First-principles data

ordered Ta0.25Nb0.75C (I4/mmm) by PET-OMat-S (machine-learned potential) -> elastic-constant Debye temperature TD 611.3 K